Simulation summary

At the GGA-PBEsol level, MgHg2Zn2Te5 (R3m) shows an E_f of -0.4 eV per atom.
According to HSE, La2Pd2O5 (P4_2/m) has an E_f of -2.3 eV per atom.
According to r²SCAN, Ga2SiN3 (Cm) has an E_f of -0.7 eV per atom.
According to r²SCAN, Sc3Co2Ru (P4/mmm) has an E_f of -0.4 eV per atom.
At the r2SCAN+U level, MgFeAlO4 (P4_122) shows an E_f of -2.7 eV per atom.
According to r²SCAN, Co3RhIr12 (P4/mmm) has an E_f of 0.0 eV per atom.
At the GGA-PBEsol level, Hf3Ru (Pm-3n) shows an E_f of -0.1 eV per atom.
According to r²SCAN, TaNiGe (P4/nmm) has an E_f of -0.4 eV per atom.
According to r2SCAN+rVV10, CsMgSbS3 (P21/m) has an E_f of -1.1 eV per atom.
At the GGA-PBEsol level, Hf3TaAl2C2 (P-3m1) (P-3m1-ordered, unlike-pair fraction 17%) shows an E_f of -0.7 eV per atom.
According to RPA@PBEsol, VMn2 (I4/mmm) (remark: doubtful: it includes the strain energy of another functional's geometry) has an E_f of -0.1 eV per atom.
At the r2SCAN+rVV10 level, Ba5Bi2Te2 (P2_1/c) shows an E_f of -1.6 eV per atom.
According to rev-vdW-DF2, HAlS2 (Pmn21) has an E_f of -0.8 eV per atom.
According to r²SCAN, CaHfN2 (I4_1/amd) has an E_f of -1.7 eV per atom.
At the r²SCAN level, Sc5SnSi2 (I4/mcm) shows an E_f of -0.8 eV per atom.
At the r2SCAN+rVV10 level, InSn2Te3 (P-3m1) shows an E_f of -0.3 eV per atom.